Calculated properties

CaMgTi$_{2}$O$_{6}$ [R3]
functional: r2SCAN shifted to the HSE06 gap
long-wavelength refractive index: 2.05
high-frequency relative permittivity: 4.21
n(589 nm): 2.10
birefringence in the long-wavelength limit: 0.147
birefringence at 589 nm: 0.163
ν$_{d}$: 30